When PuMg$_{2}$CrH$_{8}$ (#164) is calculated with r2SCAN, the magnitude of the Pu spin magnetic moment with spin-orbit coupling is 4.38 μB, the magnitude of the Cr spin magnetic moment with spin-orbit coupling is 0.94 μB and the total m$_{s}$ (with SOC) is 3.84 μB per formula unit. We ran r²SCAN+U on BaLaCuCmO$_{5}$ (#65) and found that its magnitude of the Cu spin magnetic moment with spin-orbit coupling is 0.61 μB and its absolute local spin moment on curium including SOC is 6.15 μB. When ZnAuF$_{6}$ (#148) is calculated with r2SCAN, the magnitude of the Au spin magnetic moment with spin-orbit coupling is 0.40 μB. We ran r²SCAN+rVV10 on Rb$_{2}$Pu$_{2}$VSe$_{6}$ (#12) and found that its magnitude of the Pu spin magnetic moment with spin-orbit coupling is 4.22 μB, its magnitude of the V spin magnetic moment with spin-orbit coupling is 2.15 μB and its total m$_{s}$ (with SOC) is 10.74 μB per formula unit. We ran r2SCAN on CsPuWO₆ (Imma) and found that its magnitude of the Pu spin magnetic moment with spin-orbit coupling is 2.51 μB. We ran r²SCAN+rVV10 on Rb$_{2}$Ag$_{2}$NpS$_{4}$ (#12) and found that its magnitude of the Np spin magnetic moment with spin-orbit coupling is 2.81 μB. When Ti2VPt9 (P4/mmm) is calculated with r2SCAN, the magnitude of the V spin magnetic moment with spin-orbit coupling is 1.79 μB and the total m$_{s}$ (with SOC) is 1.75 μB per formula unit. We ran r2SCAN on Mn6Rh5Au (Immm) and found that its magnitude of the Mn spin magnetic moment with spin-orbit coupling is 3.95 μB. We ran r2SCAN on TiTa$_{5}$W$_{4}$ (#123) and found that its magnitude of the Ti spin magnetic moment with spin-orbit coupling is 0.75 μB.